DFT results

HgI₆SbV in P312, No. 149; r2SCAN+U+rVV10; E_form -0.38 eV atom⁻¹
calcium gallate (CaGa₂O₄) in Pna2₁, No. 33; HSEsol; E_form -2.40 eV atom⁻¹
sodium magnesium fluoride (Na₂MgF₄) in Pbam, No. 55; r2SCAN; E_form -3.34 eV atom⁻¹
intermetallic NaPd₃ in P6₃/mmc, No. 194; r2SCAN; E_form 0.00 eV atom⁻¹
potassium cyanamide (K₂CN₂) in C2/m, No. 12; PBEsol; E_form -0.53 eV atom⁻¹
orthorhombic iridium monosilicide; r2SCAN; E_form -0.73 eV atom⁻¹; vs lab value: formation enthalpy = -133.89 kJ/mol
strontium manganese copper arsenide (Sr₃Mn₂Cu₂As₄) in P-3m1, No. 164; r2SCAN; E_form -0.94 eV atom⁻¹
B₂C₂Sc in I4/mcm, No. 140; r2SCAN; E_form -0.49 eV atom⁻¹